AlRu3 (#225)
functional: r2SCAN
volume of the unit cell: 222.6 Å³
number of atoms in the cell: 16